Simulation summary

Crystal; Symmetry; Theory; Result
monoclinic VSrSi2O6; C2/c; r²SCAN+U; "volume of the unit cell 474.0 Å³; number of atoms in the cell 40"
rhombohedral InBiAsSb; R3m; MACE-MPA-0 (machine-learned potential); "cell volume (hexagonal axes) 339.7 Å³; number of atoms in the cell 12"